Calculated properties

crystal & space group & functional & remark & total spin moment per formula unit [μB] \\
\hline
AuTlCl$_4$ & No. 12 & r2SCAN+rVV10 & - & 0.00 \\
MnS$_2$ & No. 42 & HSE06+D3(BJ) & another spin order may be lower & 3.0 \\
Bi$_2$ZnGd$_2$ & No. 72 & PBE+U & another spin order may be lower & 14.67 \\
BNSe & No. 4 & r2SCAN+rVV10 & - & 0.00 \\
ZnRu$_2$Si & No. 225 & DFT-r2SCAN & - & 0.00 \\
Pd$_3$NiSi$_4$ & No. 11 & DFT-r2SCAN & - & 0.00 \\
Fe$_4$O$_5$ & No. 63 & rev-vdW-DF2 & - & 4.16 \\
Cr$_6$ScGe$_6$ & No. 38 & DFT-r2SCAN & - & 0.00 \\
NaPbLaTe3 & Imm2 & r2SCAN+rVV10 & - & 0.00 \\
B$_2$Se$_3$ & No. 9 & DFT-r2SCAN & - & 0.00 \\
AlCrGa$_2$O$_6$ & No. 146 & OFR2 & other calculations of this phase find no net moment & 3.0 \\
Cu$_3$GdO$_3$ & No. 52 & DFT-r2SCAN & - & 0.00 \\
MnMoCl$_5$ & No. 15 & DFT-r2SCAN & another spin order may be lower & 2.00 \\
Mn2Co2Al7 & C2/m & DFT-PBEsol & doubtful: this method may have relaxed the cell to another structure than the given one & 0.20 \\
SnHgTeO$_6$ & No. 102 & r2SCAN+rVV10 & - & 0.00 \\
BiMo$_3$ & No. 12 & r2SCAN+rVV10 & - & 0.00 \\